DFT results

[DFT-r2SCAN] MgZr3C [Pm-3m, cubic]: nearest-neighbour Zr–C distance = 2.30 Å, nearest-neighbour Mg–Zr distance = 3.25 Å
[DFT-r2SCAN] Fe3Ir4Al8 [Pm-3m, cubic]: nearest-neighbour Ir–Al distance = 2.52 Å, nearest-neighbour Fe–Al distance = 2.53 Å